First-principles data

r2SCAN+rVV10 run on At₆GdLi₃ (C2, no. 5) finished: net moment = 7.0 μB per formula unit
r2SCAN run on In4B (P2/m) finished: total spin moment = 0.00 μB per formula unit
r2SCAN+U run on GdMoO₆Ti (P2₁/c, no. 14) (remark: the magnetic order is undecided) finished: total spin moment = 6.00 μB/formula unit
rev-vdW-DF2 run on Mg2In2Te5 (P-3m1) finished: magnetic moment = 0.00 μB per formula unit
r2SCAN run on CuMn₂Pb (F4̄3m, no. 216) finished: net moment = 0.34 μB per formula unit
HSE06 run on CuSbSeTe (P3m1, no. 156) finished: total magnetic moment per formula unit = 0.00 μB
r2SCAN run on Cu₂Ni₈Te₉ (P4, no. 75) finished: net moment per formula unit = 0.00 μB
r2SCAN run on Na2CuO2 (Immm) finished: total spin moment = 0.00 μB/formula unit
r2SCAN+rVV10 run on B₂C₁₃N₂ (Pc, no. 7) finished: net magnetic moment per formula unit = 0.00 μB
r2SCAN run on FeIrTaTi (F4̄3m, no. 216) finished: total magnetic moment = 1.64 μB per formula unit
r2SCAN+U+rVV10 run on vacancy-ordered double perovskite potassium hexachlorotitanate(IV) (Fm3̄m, no. 225) finished: magnetic moment = 0.00 μB/formula unit
r2SCAN run on Ca₄N₃Zr (P2₁/m, no. 11) finished: magnetic moment = 0.4 μB/formula unit
r2SCAN run on Zr2TiCu3 (P63/mmc) finished: magnetic moment = 0.00 μB per formula unit
r2SCAN run on CNTa₆ (P3̄1c, no. 163) finished: net magnetic moment = 0.00 μB per formula unit
r2SCAN run on Au₂CrPd₉ (I4/mmm, no. 139) (remark: doubtful; another spin order may be lower) finished: net magnetic moment per formula unit = 3.58 μB
r2SCAN+rVV10 run on As₂CuGaK₂ (Ibam, no. 72) finished: magnetic moment = 0.00 μB per formula unit
r2SCAN run on LiVS2 (C2/m) finished: total magnetic moment = 0.00 μB per formula unit
r2SCAN+rVV10 run on AlAsCd₂S₂ (Imm2, no. 44) finished: total spin moment = 0.00 μB/formula unit
HSEsol run on Cd₇GeMg₁₄Se₃₄Zn₁₄ (Cm, no. 8) finished: net moment = 0.00 μB/formula unit
r2SCAN+U run on Fe₂O₅Pd (C2/c, no. 15) finished: net magnetic moment = 0.00 μB per formula unit
HSE06 run on TbTlSe2 (R-3m) (remark: other calculations of this phase find no net moment) finished: net magnetic moment = 6.0 μB/formula unit
PBEsol+U run on SrFe2O6 (P-31m) (remark: not the ground state) finished: total spin moment per formula unit = 6.00 μB
r2SCAN run on O₄SrYb₂ (Pnma, no. 62) finished: net magnetic moment per formula unit = 2.00 μB
r2SCAN run on P₁₂Ru₁₉Sc₅ (P6̄2m, no. 189) finished: total magnetic moment per formula unit = 0.00 μB